DFT results

compound & symmetry & system & method & remark & result \\
\hline
SrCu2(TeO3)2Cl2 & P21, #4 & - & r2SCAN meta-GGA & - & incompressibility 51 GPa \\
Ca2Ga2O5 & Ima2, #46 & (001) in-plane biaxial strain of +2% & GW (G0W0@HSE06) & - & calculated direct band gap 4.395 eV \\
Pt7Cu & Fm-3m & dilute Sc solute & r2SCAN meta-GGA & it replaces Cu; with a chemical potential of -0.66 eV for the replaced atom & E_sol relative to the pure solute element -4.65 eV \\
α-neodymium metaborate & - & - & r2SCAN meta-GGA & - & root-mean-square displacement of neodymium atoms along a at 298 K 0.067 Å; √⟨u_b²⟩ of Nd at 298 K 0.065 Å; 298 K rms displacement ⟨u_c²⟩^(1/2) of neodymium atoms 0.070 Å; root-mean-square displacement of boron atoms along a at 298 K 0.072 Å; √⟨u_b²⟩ of B at 298 K 0.068 Å; 298 K rms displacement ⟨u_c²⟩^(1/2) of boron atoms 0.079 Å \\